Ca6 N2 Te3 in R-3c, no. 167, at 600 K by r2SCAN+rVV10 → lattice thermal conductivity within one 100 nm grain (a) 0.96 W/(m K), lattice thermal conductivity within one 100 nm grain (b) 0.96 W/(m K), lattice thermal conductivity within one 100 nm grain (c) 1.6 W/(m K)
Cu1 Hf1 Se3 Tl1 in Cmcm, no. 63, at 300 K by r2SCAN meta-GGA → median free path (heat carriers) 3.6 nm, median speed (heat carriers) 1.6 km/s, median lifetime (heat carriers) 2.3 ps
O4 Pb1 S1 in Pnma, no. 62, holes by HSE06 + spin-orbit coupling → Seebeck coefficient at 300 K (doping 1e+18 per cm³) 585 μV/K, Seebeck coefficient at 300 K (doping 1e+19 per cm³) 388 μV/K, Seebeck coefficient at 300 K (doping 1e+20 per cm³) 204 μV/K, Seebeck coefficient at 300 K (doping 1e+21 per cm³) 93 μV/K
2H-TaTe<sub>2</sub> in P6<sub>3</sub>/mmc, no. 194 by PBEsol+SOC → density of states within about 0.2 eV of the Fermi level 0.854 states/eV per atom
Al3 Ga1 O6 in P-1, no. 2 by r2SCAN meta-GGA → highest polar longitudinal frequency 911 cm-1
Ba1 Rh2 Sn1 in R-3m, no. 166 by r2SCAN meta-GGA (remark: without LO-TO splitting) → highest zone-center phonon frequency 210 cm⁻¹
LaY3Bi4 in Cmmm by r2SCAN+rVV10 → volume 32.5 Å³ per atom
Al2 S4 Zn1 in Fd-3m, no. 227 by HSE06 hybrid DFT → electronic permittivity 5.68, refractive index 2.38, birefringence 0.000, reflectance below the gap 0.167, electronic polarisability 18.3 Å³ per formula unit
BaCuAs2 in Cmcm, on the lattice of BaPdAs2 by r2SCAN meta-GGA → density of states within about 0.2 eV of the Fermi level 0.316 states/eV per atom
Ho/ZnTe(001) interface by r2SCAN meta-GGA → interface energy -1.76 J/m²
Rh1 Ta1 in P4/mmm, no. 123 by HSE06 hybrid DFT → density of states within about 0.2 eV of the Fermi level 0.563 states/eV per atom, mean Fermi velocity 8.377 10⁵ m/s
Zr4CuC2N in R-3m by r2SCAN meta-GGA → absorption of a small sphere in water (400 to 700 nm) 17 μm²/μm³, absorption of a small sphere in water (700 to 1350 nm) 7.1 μm²/μm³
AgAu2Zn in Imm2 by r2SCAN meta-GGA → absorption of a small sphere in water (400 to 700 nm) 28 μm²/μm³, absorption of a small sphere in water (700 to 1350 nm) 1.2 μm²/μm³
F5 S1 V1 Zn1 in P-1, no. 2 by r2SCAN+U and PBEsol+U → static dielectric constant 6.3
AcCd2BiO6 in R3, -1.2% biaxial strain in the (0001) plane by HSE06 hybrid DFT → computed smallest direct gap 2.450 eV, hole mass (harmonic mean over directions) 2.686 m_e, energy relative to the unstrained cell 3.285 meV/atom, mean in-plane stress, positive in tension -2.789 GPa
Li1 O5 P1 Ti1 in Pnma, no. 62 by GW (G0W0 from r2SCAN) → computed least direct gap 6.11 eV, quasiparticle weight at valence top 0.77, quasiparticle weight at conduction bottom 0.74
4M-YSeF, point defect Br<sub>Se</sub>, site 2e at 0.16 0.25 0.99, in the growth that favours it most by r2SCAN with HSE06 band edges (remark: further charges may be stable) → formation energy with Fermi level in mid gap -0.30 eV
H6 Ru1 Sr2 in Fm-3m, no. 225, holes by HSE06 + spin-orbit coupling (remark: The holes are so heavy that they may hop rather than move in bands, which the calculation assumes) → Seebeck coefficient at 900 K (doping 1e+18 per cm³) 977 μV/K, Seebeck coefficient at 900 K (doping 1e+19 per cm³) 779 μV/K, Seebeck coefficient at 900 K (doping 1e+20 per cm³) 581 μV/K, Seebeck coefficient at 900 K (doping 1e+21 per cm³) 385 μV/K
O6 Sc1 Ta1 V1 in P4<sub>2</sub>nm, no. 102 by r2SCAN+U → quadrupole coupling size (Ta) 1335 MHz, highest NQR line (Ta) 285 MHz, field gradient Vzz (V) 8.16 ×10²¹ V/m², field gradient's asymmetry (V) 0.04, quadrupole coupling size (V) 10.3 MHz, highest NQR line (V) 2.20 MHz
O1 Pb1 in P6<sub>3</sub>mc, no. 186, sheet, 1 layer by vdW-DF-cx → mean electron effective mass 0.59 electron masses
Cd1 Te2 Zn1 in I-42d, no. 122 by evGW0@PBEsol → computed band gap 1.76 eV
Bi1 K1 Te2 in R-3m, no. 166 by HSE06 hybrid DFT → computed band gap 1.65 eV
Sr2Ca2Au3 in R-3m by r2SCAN meta-GGA → reflectance (450 nm) 27 %, reflectance (550 nm) 64 %, reflectance (633 nm) 75 %, reflectance (650 nm) 77 %
Ni2 Pt3 Y1 in P6/mmm, no. 191 by r2SCAN meta-GGA → shear modulus 83.5 GPa, Young's modulus 219 GPa, Poisson ratio 0.31, density 13.5 g/cm³, hydrostatic bulk modulus 196 GPa, universal anisotropy index 0.05